DFT results

r²SCAN run on intermetallic Sc₆NbAl₅ (space group Immm) finished: worst-axis ρ0λ = 62.7 ×10⁻¹⁶ Ω m²